Computed values

DFT (PBEsol) run on CaLu2SnO6 (R3) finished: unit-cell volume (hexagonal axes) = 400.8 Å³, number of formula units Z = 3
DFT (PBE) run on Ga3Al2Sb5 (R3m) finished: unit-cell volume (hexagonal axes) = 903.1 Å³, number of atoms in the cell = 30
DFT-LDA run on HfSe2 (Pnma) finished: unit-cell volume = 236.5 Å³, number of formula units Z = 4
r2SCAN meta-GGA run on CuPt3O6 (Cmmm) finished: unit-cell volume = 223.6 Å³, number of formula units Z = 2, volume per atom = 11.18 Å³
r2SCAN meta-GGA run on PtSTe (F-43m) finished: unit-cell volume = 1209 Å³, number of formula units Z = 16
r2SCAN+rVV10 run on Ni4Cu5 (I4/mmm) finished: unit-cell volume = 195.3 Å³, number of formula units Z = 2
PET-OMAD-S (machine-learned potential) run on rock-salt ZnO (Fm-3m) finished: unit-cell volume = 77.71 Å³, number of atoms in the cell = 8
r2SCAN+U+rVV10 run on CoCrF7 (C2/m) finished: unit-cell volume = 422.6 Å³, number of formula units Z = 4, volume per atom = 11.74 Å³
HSE06 hybrid DFT run on SrAl4 (I4/mmm) finished: unit-cell volume (Z = 2) = 221.0 Å³
r2SCAN+D3(BJ) run on Mo4S3Se4Te (P3m1) finished: unit-cell volume = 240.0 Å³, number of atoms in the cell = 12
r2SCAN+rVV10 run on Rb2Pd3Se4 (Fmmm) finished: unit-cell volume (36 atoms) = 950.0 Å³
HSE06 hybrid DFT run on TiRuNiSi3 (Pm) finished: unit-cell volume = 155.3 Å³, number of formula units Z = 2, volume per atom = 12.94 Å³
rev-vdW-DF2 run on Nb2MoB2C2 (R-3m) finished: unit-cell volume (hexagonal axes, 21 atoms) = 212.3 Å³
r2SCAN meta-GGA run on Cs4Mg3F10 (Cmce) finished: unit-cell volume = 1216 Å³, number of atoms in the cell = 68
PBEsol+U run on TiSiO4 (Cmmm) finished: unit-cell volume (12 atoms) = 110.7 Å³
DFT (PBEsol) run on Sc3RhNi2Ge3 (Amm2) finished: unit-cell volume (Z = 2) = 276.9 Å³
r2SCAN meta-GGA run on GaAl3N2As2 (P3m1) finished: unit-cell volume = 130.3 Å³, number of formula units Z = 1
HSE06 hybrid DFT run on Hg2Zn2STe2Se (Pm) finished: unit-cell volume = 225.3 Å³, number of atoms in the cell = 8, volume per atom = 28.16 Å³
r2SCAN+rVV10 run on Rh2WO6 (P42/mnm) finished: unit-cell volume = 192.8 Å³, number of formula units Z = 2, volume per atom = 10.71 Å³
DFT (PBEsol) run on Na2PdH6 (Fm-3m) finished: unit-cell volume (36 atoms) = 380.7 Å³
HSEsol run on hexagonal NbB2 finished: unit-cell volume (3 atoms) = 26.97 Å³
PBE+D3(BJ) run on SnZnO2 (P4mm) finished: unit-cell volume = 67.05 Å³, number of atoms in the cell = 4
AM05 run on PtMn (Pm-3m) (remark: not the ground state) finished: unit-cell volume (2 atoms) = 28.95 Å³
DFT (PBEsol) run on Sr3Mg2Au3Sn (Amm2) finished: unit-cell volume = 459.2 Å³, number of atoms in the cell = 18